Simulation summary

GGA-PBEsol run on Sr4N2FI (R-3m) finished: electron band mass = 0.31 mₑ
r2SCAN+D3(BJ)+SOC run on Zn2Si2P3Sb (C2) finished: electron band mass = 0.30 mₑ
HSE run on BaCaY4O8 (F-43m) finished: electron band mass = 0.46 mₑ
r²SCAN run on YAg2InO4 (yttrium silver indium oxide) (P-3m1) finished: electron band mass = 0.42 mₑ
rVV10 run on C7H5Br2NO2 (P-1) (remark: doubtful) finished: electron band mass = 5.50 mₑ
r2SCAN+rVV10 run on BPH5Br (Cmc2_1) finished: electron band mass = 1.55 mₑ
r²SCAN run on KCa(CO3)F (P-6m2) finished: electron band mass = 0.62 mₑ
DFT-LDA run on GaAl4As5 (gallium aluminum arsenide) (Cm) (remark: doubtful) finished: electron band mass = 0.41 mₑ
r2SCAN+U run on CuFe3(PO4)4 (Pm) finished: electron band mass = 1.40 mₑ
r²SCAN run on RbMgAlF6 (rubidium magnesium aluminum fluoride) (Imma) finished: electron band mass = 0.54 mₑ
GGA-PBEsol run on K3Na3Sb2AsH3 (R3) finished: electron band mass = 0.22 mₑ
r²SCAN run on RbBiCu2F8 (I422) finished: electron band mass = 9.80 mₑ
r²SCAN run on Ba7BrClF12 (P-6) finished: electron band mass = 0.65 mₑ
r2SCAN+rVV10 run on SbBO3 (C2/c) finished: electron band mass = 2.00 mₑ
GGA-PBEsol run on InAl7As5Sb3 (R3m) finished: electron band mass = 0.08 mₑ
r2SCAN+rVV10 run on Na3Ac2PuSe6 (C2/m) finished: electron band mass = 20.00 mₑ
r2SCAN+U run on CaFeSi2O6 (C2/c) finished: electron band mass = 9.30 mₑ
HISS run on Sn3S5Se (P31m), ultrathin sheet, 1 layer thick finished: electron band mass = 0.34 mₑ
r²SCAN run on Be2Si2BiAs3 (C2) finished: electron band mass = 0.29 mₑ
HSE06+D3 run on Hf2Zr2S7Se (P3m1), +1% uniaxial deformation along [0001] finished: electron band mass = 0.64 mₑ
r²SCAN run on Mg2Si2As3P (C2) finished: electron band mass = 0.36 mₑ
r²SCAN run on Cs2KTlF4 (cesium potassium thallium fluoride) (Cm) finished: electron band mass = 0.79 mₑ
r²SCAN run on Bi4B6O15 (C2/c) finished: electron band mass = 1.20 mₑ
HSE06 with spin-orbit coupling where it matters, over all directions run on Sb2TeS2 (Pnma), carriers: electrons finished: electron band mass = 0.49 mₑ
GLLB-SC run on Cu4I3Cl (P-43m), -0.5% isotropic strain within the (001) plane finished: electron band mass = 0.21 mₑ
r²SCAN run on RaBe2N2 (radium beryllium nitride) (I4/mcm) finished: electron band mass = 0.33 mₑ
r²SCAN run on MgHgS2 (R3m) finished: electron band mass = 0.16 mₑ
AM05 run on B2CSe (I-42d), on the lattice of B2CS finished: electron band mass = 0.30 mₑ
r²SCAN run on ScGaMoO6 (P42nm) finished: electron band mass = 1.70 mₑ
r2SCAN+rVV10 run on RbNa2SbBr6 (R3) finished: electron band mass = 6.20 mₑ
r²SCAN run on Al4TiO8 (aluminum titanium oxide) (C2/m) (remark: doubtful) finished: electron band mass = 2.03 mₑ
r²SCAN run on NaLiGeF6 (P312) finished: electron band mass = 0.71 mₑ